First-principles data

At the r²SCAN+D3(BJ) level, H2AlCl5 (P1) shows a volume of the unit cell of 184.6 Å³ and a number of formula units Z of 1. At the r2SCAN level, MgZrN2 (I41/amd, No. 141) shows a unit cell volume of 182.9 Å³ and a number of atoms in the cell of 16. At the r2SCAN level, SrAgP (P63/mmc, No. 194) shows a unit cell volume of 140.0 Å³, a number of atoms in the cell of 6 and a volume per atom of 23.33 Å³. According to r²SCAN+D4, RhTe6I3 (R-3c, No. 167) has a cell volume (hexagonal axes) of 2096 Å³ and a number of formula units Z of 6.